## interface between a-Ti₀.₆Be₀.₄O₁.₃₇N₀.₁₅ and GaN
r2SCAN results
remark: a learned potential made the glass
insulator density: 3.285 g/cm³
insulator's optical permittivity: 4.534

## CaAg₂WS₄ (P1)
r2SCAN results
energy of formation: -0.94 eV per atom

## Sr₂Ir₂Sn (C2/c)
r2SCAN results
field gradient Vzz (Sr): 9.23 ×10²¹ V/m²
field gradient's asymmetry (Sr): 0.78
quadrupole coupling size (Sr): 68.1 MHz
highest NQR line (Sr): 10.8 MHz
field gradient Vzz (Sn): -16.6 ×10²¹ V/m²
field gradient's asymmetry (Sn): 0.21

## Ni₂Mn₃V(PO₄)₆ (P1)
r2SCAN+U shifted to the HSE06 gap results
calculated onset above band gap: 0.20 eV
onset of direct absorption at 10 per μm: 2.49 eV
direct absorption at 589 nm: 0.00 per μm
efficiency of an ideal solar cell 0.5 μm thick by direct absorption: 13.7 %